Computed values

V$_{9}$W (010) (P2$_{1}$/m), 4.2 Å film; DFT-HSE06; work function: 4.77 eV
YbCoC$_{2}$ (011) (Amm2), half a layer of Yb termination above Co; DFT-r2SCAN; work function: 2.77 eV
EuCuAs (10$\bar{1}$1) (P6$_{3}$/mmc), Eu termination above Cu; DFT-r2SCAN; work function: 2.55 eV
NaGd4S5 (Immm), (011) surface; DFT-r2SCAN; work function: 2.09 eV
La$_{3}$BiSe$_{2}$ (10$\bar{1}$0) (P$\bar{3}$m1), 15.2 Å film; DFT-HSE06; work function: 2.98 eV
CaMnPt$_{6}$Al$_{2}$ (101) (I4/mmm); DFT-r2SCAN; work function: 3.81 eV
Pt4CuBe2 (I4/mmm), (001) surface; DFT-r2SCAN; work function: 5.42 eV
WPt$_{3}$ (100) (Pmmn), 6.8 Å film; optB88-vdW; work function: 5.54 eV
Ti5Te4 (I4/m), (110) surface, ending in Te over Ti; DFT-r2SCAN; work function: 3.99 eV
Na4ScAs (P4/nmm), (110) surface; DFT-r2SCAN; work function: 2.92 eV
BaAg$_{2}$Sn$_{2}$ (101) (I4/mmm); DFT-r2SCAN; work function: 2.67 eV
SrMgZn, (001) film, about 8 Å thick (on the ordered crystal's own axes), with Ba for the outermost Sr; LDA+U; work function: 2.24 eV